Computed values

Within r2SCAN, La₂Mg₄PdPt (Amm2, no. 38) is found to have an EFG tensor eigenvalue Vzz for Pd of 12.9 ×10²¹ V/m², an electric field gradient asymmetry η at the palladium nucleus of 0.65, an absolute value of eQV_zz/h at the palladium nucleus of 205 MHz and a highest ν_NQR(Pd) of 57.6 MHz.